Calculated properties

| crystal | space group | theory | remark | result |
|---|---|---|---|---|
| Ga2CuAgTe2Se2 | C2 | r²SCAN+rVV10 | - | highest phonon frequency 243 cm-1; highest longitudinal phonon frequency at gamma 243 cm-1; mean phonon frequency 135 cm-1; Debye temperature of the mean phonon frequency 258 K; widest phonon gap 21 cm-1; zero point energy 25.0 meV/atom |
| tetradymite-type Sb2Te2Se | R-3m | r²SCAN+rVV10 | may be too low, without LO-TO splitting | highest phonon frequency 186 cm-1 |